DFT results

| Formula | Space group | Theory | Result |
|---|---|---|---|
| V3Nb3Hf2S12 | #1 | HSE03 | conventional cell volume 407.0 Å³; number of atoms in the cell 20; volume per atom 20.35 Å³ |
| awaruite (Ni3Fe) | - | r²SCAN | conventional cell volume (Z = 1) 43.40 Å³ |
| VP | #63 | r²SCAN+rVV10 | conventional cell volume (Z = 4) 100.3 Å³ |
| SnAcI | #164 | r²SCAN+rVV10 | conventional cell volume 238.5 Å³; number of formula units Z 2 |
| KHV2O6 | #146 | vdW-DF-C09 | conventional cell volume (hexagonal axes) 368.8 Å³; number of formula units Z 3 |
| CaBaOSe | #186 | SevenNet-0 (machine-learned potential) | conventional cell volume (Z = 2) 225.8 Å³ |
| In3MgRh | #221 | GGA-PBEsol | conventional cell volume 131.6 Å³; number of atoms in the cell 5; volume per atom 26.33 Å³ |
| SnTa2Te6 | #12 | BEEF-vdW | conventional cell volume (Z = 2) 556.4 Å³ |
| Bi2NiPdLa2 | #187 | TM | conventional cell volume (6 atoms) 150.6 Å³ |
| Pb2AlNbO6 | P4/mmm | GGA-PBEsol | conventional cell volume (10 atoms) 121.9 Å³ |
| IrPt | P4/mmm | optB86b-vdW | conventional cell volume (Z = 1) 29.76 Å³; volume per atom 14.88 Å³ |
| FeLaO3 | #99 | r²SCAN+U | conventional cell volume (Z = 1) 60.60 Å³; volume per atom 12.12 Å³ |